Calculated properties

r²SCAN+rVV10 gives monoclinic CsSb₄Sn₂V₆ (C2/m) a cell volume V of 614.4 Å³ and a number of formula units Z of 2.
MACE-MPA-0 (machine-learned potential) predicts that orthorhombic S₂SeTe₂Zn₅ (C222₁) has a cell volume V of 981.2 Å³ and a number of formula units Z of 4.
rVV10 predicts that BiAsS3 (Pmn21) has a cell volume V (20 atoms) of 497.3 Å³.
r2SCAN meta-GGA gives tetragonal IrOsTi₃ (P4mm) a cell volume V of 149.9 Å³, a number of formula units Z of 2 and a volume per atom of 14.99 Å³.